{"formula": "YHg₂", "sg": "P6/mmm, no. 191", "xc": "PBEsol", "lowest optical phonon at the zone centre (negative if imaginary) [cm⁻¹]": 40.94}
{"formula": "ZnO", "sg": "F-43m", "case": "-2.4% uniaxial strain along [110], other dimensions held", "xc": "CHGNet 0.3.0 (machine-learned potential)", "lowest optical phonon at the zone centre (negative if imaginary) [cm⁻¹]": 344.3}
{"formula": "CsKLuInCl₆", "sg": "R3, no. 146", "xc": "PBEsol", "lowest optical phonon at the zone centre (negative if imaginary) [cm⁻¹]": 33.16, "mean electronic relative permittivity": 3.160, "long-wavelength refractive index (mean over directions)": 1.778, "birefringence (extraordinary less ordinary index)": -0.032}
{"formula": "ordered Hf₁.₅Ti₀.₅Sn", "sg": "Fmm2, no. 42", "case": "using the Hf₃TiGe₂ cell parameters", "xc": "PET-OMat-S (machine-learned potential)", "lowest optical phonon at the zone centre (negative if imaginary) [cm⁻¹]": 52.20}
{"formula": "TaS2", "sg": "R-3m", "xc": "vdW-DF", "lowest optical phonon at the zone centre (negative if imaginary) [cm⁻¹]": 190.8}
{"formula": "Cd₂Zn₄S₃Se₃", "sg": "P3m1, no. 156", "xc": "PET-OMAD-S (machine-learned potential)", "lowest optical phonon at the zone centre (negative if imaginary) [cm⁻¹]": 28.11}
{"formula": "BaCaAuP", "sg": "F4̄3m, no. 216", "xc": "PBEsol", "lowest optical phonon at the zone centre (negative if imaginary) [cm⁻¹]": 72.35, "birefringence (extraordinary less ordinary index)": 0.000}
{"formula": "Ba₆ZrSe₅S₃", "sg": "Fmm2, no. 42", "xc": "PBEsol", "lowest optical phonon at the zone centre (negative if imaginary) [cm⁻¹]": 37.87, "mean electronic relative permittivity": 5.351, "long-wavelength refractive index (mean over directions)": 2.313}
{"formula": "ordered In₀.₅Al₀.₂₅Ga₀.₂₅S", "sg": "P1, no. 1", "case": "using the In₂AlGaSe₄ cell parameters", "xc": "PBEsol", "lowest optical phonon at the zone centre (negative if imaginary) [cm⁻¹]": 34.30, "mean electronic relative permittivity": 8.115, "long-wavelength refractive index (mean over directions)": 2.849}
{"formula": "B₅N₃PAs", "sg": "Imm2, no. 44", "xc": "PET-OMAD-S (machine-learned potential)", "lowest optical phonon at the zone centre (negative if imaginary) [cm⁻¹]": 146.1}
{"formula": "Li₂CdI₄", "sg": "P4̄2m, no. 111", "case": "(001) plane strained biaxially by +1.2%", "xc": "r²SCAN", "lowest optical phonon at the zone centre (negative if imaginary) [cm⁻¹]": 39.99, "mean electronic relative permittivity": 3.434, "long-wavelength refractive index (mean over directions)": 1.853, "birefringence (extraordinary less ordinary index)": 0.001}
{"formula": "MgH₄O₂I₂", "sg": "C2/m, no. 12", "xc": "r²SCAN", "lowest optical phonon at the zone centre (negative if imaginary) [cm⁻¹]": 36.83, "mean electronic relative permittivity": 2.829, "long-wavelength refractive index (mean over directions)": 1.682}
{"formula": "AuSb", "sg": "P2₁/m, no. 11", "xc": "PBEsol", "lowest optical phonon at the zone centre (negative if imaginary) [cm⁻¹]": 41.36}
{"formula": "In₄GaYN₆", "sg": "P3, no. 143", "xc": "SevenNet-l3i5+D3(BJ) (machine-learned potential)", "lowest optical phonon at the zone centre (negative if imaginary) [cm⁻¹]": 91.93}
{"formula": "ordered In₀.₈Al₀.₂N", "sg": "R3m, no. 160", "case": "uniaxially strained by -4.5% along [11̄00]", "xc": "PET-OMat-S (machine-learned potential)", "lowest optical phonon at the zone centre (negative if imaginary) [cm⁻¹]": 51.67}
{"formula": "CaAl₂SnO₆", "sg": "R3, no. 146", "xc": "PBEsol", "lowest optical phonon at the zone centre (negative if imaginary) [cm⁻¹]": 177.9, "mean electronic relative permittivity": 3.993, "long-wavelength refractive index (mean over directions)": 1.998, "birefringence (extraordinary less ordinary index)": -0.073}
{"formula": "TiNbMoCu", "sg": "F4̄3m, no. 216", "case": "(001) plane strained biaxially by +1%", "xc": "r²SCAN", "lowest optical phonon at the zone centre (negative if imaginary) [cm⁻¹]": 168.2}
{"formula": "Sc₅Bi₄Se", "sg": "Immm, no. 71", "xc": "SevenNet-l3i5 (machine-learned potential)", "lowest optical phonon at the zone centre (negative if imaginary) [cm⁻¹]": -59.37}
{"formula": "SrLaAg₂Ga₂", "sg": "P3̄m1, no. 164", "xc": "PBEsol", "lowest optical phonon at the zone centre (negative if imaginary) [cm⁻¹]": 67.12}
{"formula": "ordered TaNiAl₀.₅In₀.₅", "sg": "P4̄m2, no. 115", "xc": "LDA", "lowest optical phonon at the zone centre (negative if imaginary) [cm⁻¹]": 97.62}
{"formula": "Ba2ScO3", "sg": "Immm", "case": "-0.75% uniaxial strain along [001]", "xc": "PBEsol", "lowest optical phonon at the zone centre (negative if imaginary) [cm⁻¹]": 85.29}
{"formula": "Pb2Zn2Se3Te", "sg": "C2", "xc": "PBEsol", "lowest optical phonon at the zone centre (negative if imaginary) [cm⁻¹]": 23.67}
{"formula": "AuInTe₂", "sg": "P1, no. 1", "case": "(001) plane strained biaxially by +0.8%", "xc": "r²SCAN", "lowest optical phonon at the zone centre (negative if imaginary) [cm⁻¹]": 20.74}
{"formula": "HfZrZnIn", "sg": "I4/mmm, no. 139", "case": "pressure: 15 GPa", "xc": "SevenNet-0 (machine-learned potential)", "lowest optical phonon at the zone centre (negative if imaginary) [cm⁻¹]": 88.27}